Al3GaP2As2 (Amm2) (-0.8% uniaxial strain along [100]) was studied in r²SCAN+D3(BJ), where its wavenumber of the lowest-lying optical phonon at the Brillouin zone centre (negative if imaginary) equals 79.41 1/cm, its direction-averaged optical dielectric constant equals 8.307 and its n∞ (orientational average) equals 2.882.